Simulation summary

Compound  Space group  Method  Remark  Result
monoclinic Ca2LaAgSe4  P2/m  HSE06 + spin-orbit coupling  -  intrinsic conductivity normalised by the relaxation time τ at 900 K 0.00024 ×10¹⁸ per Ω m s
monoclinic InSb3S6  P21/m  r2SCAN + spin-orbit coupling  The undoped crystal's own electrons and holes change the coefficient by 10 μV/K or more up to 10¹⁸ per cm³ at 900 K, and the second set's often at heavier doping and lower temperature too. Those values hang on the gap, and on giving electrons and holes the same relaxation time. r2SCAN usually makes a gap too narrow. HSE06 gives these bands a gap of 1.73 eV  intrinsic conductivity normalised by the relaxation time τ at 900 K 0.0039 ×10¹⁸ per Ω m s
tetragonal CaZnAsF  P4/nmm  HSE06 + spin-orbit coupling  -  intrinsic conductivity normalised by the relaxation time τ at 900 K 0.00013 ×10¹⁸ per Ω m s
tetragonal ZrOS  P4/nmm  HSE06 + spin-orbit coupling  -  ratio of a-axis electrical conductivity to relaxation time at 900 K without doping 0.00026 ×10¹⁸ per Ω m s; intrinsic σ/τ along c at 900 K 0.00011 ×10¹⁸ per Ω m s
hexagonal Al3BC  P63/mmc  HSE06 + spin-orbit coupling  -  intrinsic conductivity normalised by the relaxation time τ at 600 K 0.00066 ×10¹⁸ per Ω m s; intrinsic conductivity normalised by the relaxation time τ at 900 K 0.030 ×10¹⁸ per Ω m s
trigonal YMgCuP2  P3m1  HSE06 + spin-orbit coupling  -  ratio of a-axis electrical conductivity to relaxation time at 600 K without doping 0.0062 ×10¹⁸ per Ω m s; ratio of a-axis electrical conductivity to relaxation time at 900 K without doping 0.14 ×10¹⁸ per Ω m s; intrinsic σ/τ along c at 600 K 0.0028 ×10¹⁸ per Ω m s; intrinsic σ/τ along c at 900 K 0.056 ×10¹⁸ per Ω m s
orthorhombic Ag3PSe4  Pmn21  r2SCAN + spin-orbit coupling  The undoped crystal's own electrons and holes change the coefficient by 10 μV/K or more up to 10¹⁹ per cm³ at 900 K, and the second set's often at heavier doping and lower temperature too. Those values hang on the gap, and on giving electrons and holes the same relaxation time. r2SCAN usually makes a gap too narrow. HSE06 gives these bands a gap of 1.40 eV  intrinsic conductivity normalised by the relaxation time τ at 600 K 0.0021 ×10¹⁸ per Ω m s; intrinsic conductivity normalised by the relaxation time τ at 900 K 0.054 ×10¹⁸ per Ω m s
Ag2GeS3  Cc  HSE06 + spin-orbit coupling  -  intrinsic conductivity per unit relaxation time (σ/τ) along the best-conducting principal axis at T = 900 K 0.00076 ×10¹⁸ per Ω m s; undoped σ/τ along the second-best conducting axis at 900 K 0.00055 ×10¹⁸ per Ω m s; undoped σ/τ along the least conducting axis at 900 K 0.00050 ×10¹⁸ per Ω m s
tetragonal NbSiSb  P4/nmm  HSE06 + spin-orbit coupling  -  ratio of a-axis electrical conductivity to relaxation time at 300 K without doping 110 ×10¹⁸ per Ω m s; ratio of a-axis electrical conductivity to relaxation time at 600 K without doping 110 ×10¹⁸ per Ω m s; ratio of a-axis electrical conductivity to relaxation time at 900 K without doping 120 ×10¹⁸ per Ω m s; intrinsic σ/τ along c at 300 K 92 ×10¹⁸ per Ω m s; intrinsic σ/τ along c at 600 K 93 ×10¹⁸ per Ω m s; intrinsic σ/τ along c at 900 K 94 ×10¹⁸ per Ω m s
LiSrBi  Pnma  r2SCAN + spin-orbit coupling  The undoped crystal's own electrons and holes change the coefficient by 10 μV/K or more up to 10¹⁸ per cm³ at 600 K and up to 10¹⁹ at 900 K, and the second set's often at heavier doping and lower temperature too. Those values hang on the gap, and on giving electrons and holes the same relaxation time. r2SCAN usually makes a gap too narrow  intrinsic σ/τ along c at 300 K 0.00018 ×10¹⁸ per Ω m s; intrinsic σ/τ along c at 600 K 0.046 ×10¹⁸ per Ω m s; intrinsic σ/τ along c at 900 K 0.41 ×10¹⁸ per Ω m s
In4Se3  Pnnm  HSE06 + spin-orbit coupling  -  intrinsic conductivity normalised by the relaxation time τ at 300 K 1.3e-05 ×10¹⁸ per Ω m s; intrinsic conductivity normalised by the relaxation time τ at 600 K 0.0099 ×10¹⁸ per Ω m s; intrinsic conductivity normalised by the relaxation time τ at 900 K 0.12 ×10¹⁸ per Ω m s
La5GaTe8  I-4  HSE06 + spin-orbit coupling  -  ratio of a-axis electrical conductivity to relaxation time at 900 K without doping 0.0017 ×10¹⁸ per Ω m s; intrinsic σ/τ along c at 900 K 0.00078 ×10¹⁸ per Ω m s
cubic ordered Hg0.25Cd0.75S  P-43m  HSE06 + spin-orbit coupling  -  intrinsic conductivity normalised by the relaxation time τ at 900 K 0.00025 ×10¹⁸ per Ω m s
Pt2Ge3  Pnma  r2SCAN + spin-orbit coupling  The undoped crystal's own electrons and holes change the coefficient by 10 μV/K or more up to 10²¹ per cm³ at 300 K, up to 10²¹ at 600 K and up to 10²¹ at 900 K, and the second set's often at heavier doping and lower temperature too. Those values, of which some even have their sign reversed, hang on the overlap, and on giving electrons and holes the same relaxation time  intrinsic conductivity normalised by the relaxation time τ at 300 K 270 ×10¹⁸ per Ω m s; intrinsic conductivity normalised by the relaxation time τ at 600 K 270 ×10¹⁸ per Ω m s; intrinsic conductivity normalised by the relaxation time τ at 900 K 270 ×10¹⁸ per Ω m s
SrAl2Si2  P-3m1  HSE06 + spin-orbit coupling  -  ratio of a-axis electrical conductivity to relaxation time at 300 K without doping 11 ×10¹⁸ per Ω m s; ratio of a-axis electrical conductivity to relaxation time at 600 K without doping 18 ×10¹⁸ per Ω m s; ratio of a-axis electrical conductivity to relaxation time at 900 K without doping 26 ×10¹⁸ per Ω m s; intrinsic σ/τ along c at 300 K 3.2 ×10¹⁸ per Ω m s; intrinsic σ/τ along c at 600 K 5.4 ×10¹⁸ per Ω m s; intrinsic σ/τ along c at 900 K 8.5 ×10¹⁸ per Ω m s
LaYZn2As2O2  P4mm  HSE06 + spin-orbit coupling  -  intrinsic conductivity normalised by the relaxation time τ at 900 K 0.00071 ×10¹⁸ per Ω m s
LaAlTe2  Pm  r2SCAN + spin-orbit coupling  The undoped crystal's own electrons and holes change the coefficient by 10 μV/K or more up to 10¹⁸ per cm³ at 600 K and up to 10¹⁹ at 900 K, and the second set's often at heavier doping and lower temperature too. Those values hang on the gap, and on giving electrons and holes the same relaxation time. r2SCAN usually makes a gap too narrow. HSE06 gives these bands a gap of 0.56 eV  undoped σ/τ along the least conducting axis at 300 K 6.9e-05 ×10¹⁸ per Ω m s; undoped σ/τ along the least conducting axis at 600 K 0.017 ×10¹⁸ per Ω m s; undoped σ/τ along the least conducting axis at 900 K 0.15 ×10¹⁸ per Ω m s
monoclinic Y5ScN6  C2/m  r2SCAN + spin-orbit coupling  The undoped crystal's own electrons and holes change the coefficient by 10 μV/K or more up to 10¹⁸ per cm³ at 600 K and up to 10¹⁹ at 900 K, and the second set's often at heavier doping and lower temperature too. Those values, of which some even have their sign reversed, hang on the gap, and on giving electrons and holes the same relaxation time. r2SCAN usually makes a gap too narrow. HSE06 gives these bands a gap of 1.05 eV  intrinsic conductivity normalised by the relaxation time τ at 300 K 0.00011 ×10¹⁸ per Ω m s; intrinsic conductivity normalised by the relaxation time τ at 600 K 0.055 ×10¹⁸ per Ω m s; intrinsic conductivity normalised by the relaxation time τ at 900 K 0.57 ×10¹⁸ per Ω m s
monoclinic La2AuP2O  C2/m  HSE06 + spin-orbit coupling  -  undoped σ/τ along the least conducting axis at 300 K 0.020 ×10¹⁸ per Ω m s; undoped σ/τ along the least conducting axis at 600 K 0.35 ×10¹⁸ per Ω m s; undoped σ/τ along the least conducting axis at 900 K 1.1 ×10¹⁸ per Ω m s
tetragonal Ca4AsPO  I4mm  r2SCAN + spin-orbit coupling  -  intrinsic conductivity normalised by the relaxation time τ at 900 K 0.00030 ×10¹⁸ per Ω m s
RhAsS4  C2/m  r2SCAN + spin-orbit coupling  The undoped crystal's own electrons and holes change the coefficient by 10 μV/K or more up to 10¹⁹ per cm³ at 900 K, and the second set's often at heavier doping and lower temperature too. Those values hang on the gap, and on giving electrons and holes the same relaxation time. r2SCAN usually makes a gap too narrow. HSE06 gives these bands a gap of 1.41 eV  intrinsic conductivity per unit relaxation time (σ/τ) along the best-conducting principal axis at T = 600 K 0.0035 ×10¹⁸ per Ω m s; intrinsic conductivity per unit relaxation time (σ/τ) along the best-conducting principal axis at T = 900 K 0.12 ×10¹⁸ per Ω m s; undoped σ/τ along the second-best conducting axis at 600 K 0.0014 ×10¹⁸ per Ω m s; undoped σ/τ along the second-best conducting axis at 900 K 0.039 ×10¹⁸ per Ω m s; undoped σ/τ along the least conducting axis at 600 K 0.00084 ×10¹⁸ per Ω m s; undoped σ/τ along the least conducting axis at 900 K 0.029 ×10¹⁸ per Ω m s
Cd5TeS4  I-4m2  HSE06 + spin-orbit coupling  -  ratio of a-axis electrical conductivity to relaxation time at 900 K without doping 0.0035 ×10¹⁸ per Ω m s; intrinsic σ/τ along c at 900 K 0.0027 ×10¹⁸ per Ω m s
orthorhombic SrCaZnSbP  Cmc21  HSE06 + spin-orbit coupling  -  intrinsic σ/τ along c at 300 K 9.5e-06 ×10¹⁸ per Ω m s; intrinsic σ/τ along c at 600 K 0.0092 ×10¹⁸ per Ω m s; intrinsic σ/τ along c at 900 K 0.11 ×10¹⁸ per Ω m s
tetragonal Ag6CrSiO8  I41/amd  r2SCAN + spin-orbit coupling  The undoped crystal's own electrons and holes change the coefficient by 10 μV/K or more up to 10²⁰ per cm³ at 300 K, up to 10²⁰ at 600 K and up to 10²¹ at 900 K, and the second set's often at heavier doping and lower temperature too. Those values, of which some even have their sign reversed, hang on the gap, and on giving electrons and holes the same relaxation time. r2SCAN can close a real gap. HSE06 gives these bands a gap of 0.68 eV  intrinsic conductivity normalised by the relaxation time τ at 300 K 3.4 ×10¹⁸ per Ω m s; intrinsic conductivity normalised by the relaxation time τ at 600 K 6.0 ×10¹⁸ per Ω m s; intrinsic conductivity normalised by the relaxation time τ at 900 K 8.7 ×10¹⁸ per Ω m s